r2SCAN+rVV10 gives Ca2SnSe4 (space group Cmmm) an energy above the ground-state hull of 51 meV/atom, an E_coh per atom of 4.15 eV/atom, a calculated density of 4.33 g/cm3 and a formation energy with SOC of -1.472 eV/atom. r2SCAN+U gives MnFe(PO4)2 (space group Pmc21) an energy above the ground-state hull of 11 meV/atom and a calculated density of 3.65 g/cm3. r2SCAN+U gives RbSrNpBr6 (space group P-31c) an energy above the ground-state hull of 36 meV/atom and a calculated density of 3.89 g/cm3. r2SCAN gives orthorhombic barium metasilicate an energy above the ground-state hull of 15 meV/atom, an E_coh per atom of 6.27 eV/atom and a calculated density of 4.41 g/cm3. Measurements on it find a density of 4.4 g/cm³. r2SCAN+rVV10 gives gallium(II) sulfide (GaS) (space group P-6m2) an energy above the ground-state hull of 0.0 meV/atom, an E_coh per atom of 3.83 eV/atom and a calculated density of 3.92 g/cm3. Experiment gives GaS (hexagonal, P63/mmc) a density of 3.75 g/cm³. r2SCAN gives Na4Ce3PuS8 (space group R-3m) an energy above the ground-state hull of 0.0 meV/atom, an E_coh per atom of 4.75 eV/atom, a calculated density of 4.27 g/cm3 and a formation energy with SOC of -2.048 eV/atom. r2SCAN+U predicts that TlNi2SbO6 (space group R3) has an energy above the ground-state hull of 10 meV/atom, a calculated density of 7.83 g/cm3 and a formation energy with SOC of -1.292 eV/atom. r2SCAN+U gives MnTi2O4 (space group I4_1/a) an energy above the ground-state hull of 0.0 meV/atom and a calculated density of 4.38 g/cm3. In the lab, MnTi2O4 (spinel, Fd-3m) shows a density of 4.48 g/cm³ (X-ray density).